Calculated properties

We ran PBEsol+DMFT on Cu3FeNb4 (P4/mmm) (remark: doubtful: differences from other cells or methods may come from unequal k-meshes, smearings or other settings) and found that its mass enhancement factor is 1.226.